First-principles data

formula, space group, theory, result
C2Nb3, R-3c, r2SCAN+SOC, unit cell volume (hexagonal axes) 390.4 Å³; number of formula units Z 6
Mo2NbRu3, P-6m2, DFT (PBEsol), unit cell volume (Z = 1) 87.88 Å³; volume per atom 14.65 Å³